Simulation summary

NaSiSe2 [P-1, No. 2] / r2SCAN+rVV10 / formation energy: -0.86 eV per atom
AuBiIn [F-43m] / PBEsol / formation energy: -0.08 eV per atom
ZrGe2N4 [P4122] / r2SCAN / formation energy: -0.46 eV per atom
K2Ac2Hf3O10 [I4/mmm] / r2SCAN / formation energy: -3.45 eV per atom